{"compound": "TlMnVS3", "space_group": "Cmcm", "method": "r²SCAN", "ΔHf [eV/atom]": -0.9}
{"compound": "TaW3Ni2", "space_group": "Fmm2", "method": "r²SCAN", "ΔHf [eV/atom]": 0.0}
{"compound": "Pr3Al4Si6", "space_group": "P-3m1", "method": "r²SCAN", "ΔHf [eV/atom]": -0.5}
{"compound": "Y2MgZn2", "space_group": "Cmmm", "method": "r²SCAN", "ΔHf [eV/atom]": -0.3}
{"compound": "Ti2Cu2Zn", "space_group": "I4/mmm", "method": "r²SCAN", "ΔHf [eV/atom]": -0.1}
{"compound": "PdAu2In3", "space_group": "Cmmm", "method": "r²SCAN", "ΔHf [eV/atom]": -0.3}
{"compound": "Ba3SiO5", "space_group": "I4/mcm", "method": "PBEsol", "ΔHf [eV/atom]": -3.0}
{"compound": "NbPtCu4", "space_group": "F-43m", "method": "PET-OMat-S (machine-learned potential)", "ΔHf [eV/atom]": -0.2}
{"compound": "IrCu", "space_group": "R-3m", "method": "r²SCAN", "ΔHf [eV/atom]": 0.1}
{"compound": "PuSn2", "space_group": "P6/mmm", "method": "PET-OMat-S (machine-learned potential)", "ΔHf [eV/atom]": -0.3}
{"compound": "TaSn2PtTe8", "space_group": "P3m1", "method": "rev-vdW-DF2", "ΔHf [eV/atom]": -0.2}
{"compound": "CeCu2Al3", "space_group": "P6/mmm", "method": "r²SCAN", "ΔHf [eV/atom]": -0.5}
{"compound": "Ba2CdO3", "space_group": "Pnma", "method": "r2SCAN+rVV10", "ΔHf [eV/atom]": -2.3}
{"compound": "CoPtPdCu", "space_group": "F-43m", "method": "PET-OMat-S (machine-learned potential)", "ΔHf [eV/atom]": 0.0}
{"compound": "SrCa2Zn2", "space_group": "Cmmm", "method": "r²SCAN", "ΔHf [eV/atom]": -0.2}
{"compound": "Y4MgS7", "space_group": "C2/m", "method": "r²SCAN", "ΔHf [eV/atom]": -2.3}
{"compound": "Ti2NbIr", "space_group": "Ama2", "method": "PBEsol", "ΔHf [eV/atom]": -0.6}
{"compound": "SrGe2As2", "space_group": "R-3m", "method": "r²SCAN", "ΔHf [eV/atom]": -0.5}
{"compound": "CePd2Al8", "space_group": "C2/m", "method": "r²SCAN", "ΔHf [eV/atom]": -0.6}
{"compound": "Co4Ga", "space_group": "I4/m", "method": "LDA", "ΔHf [eV/atom]": -0.1}
{"compound": "KLiSe", "space_group": "P4/nmm", "system": "without spin polarization", "method": "r²SCAN", "ΔHf [eV/atom]": -1.4}
{"compound": "YbSnF6", "space_group": "R-3", "method": "r²SCAN", "ΔHf [eV/atom]": -3.3}
{"compound": "Na6Si3OS8", "space_group": "P2_1/c", "method": "LDA", "ΔHf [eV/atom]": -1.3}
{"compound": "NiAgAl4", "space_group": "P3m1", "method": "SCAN", "remark": "doubtful: it includes the strain energy of another functional's geometry", "ΔHf [eV/atom]": -0.2}